Simulation summary

According to r2SCAN+U shifted to the HSE06 gap, FeTa3(PO4)6 [R3, rhombohedral] has an onset of direct absorption at 1 per μm of 4.62 eV, a calculated onset above band gap of 0.04 eV, an onset of direct absorption at 10 per μm of 4.87 eV, a direct absorption at 589 nm of 0.00 per μm and an efficiency of an ideal solar cell 0.5 μm thick by direct absorption of 0.0 %.
According to r2SCAN, Ca2AgAu3Ga4 [P-4m2, tetragonal] has a calculated band gap of 0.00 eV.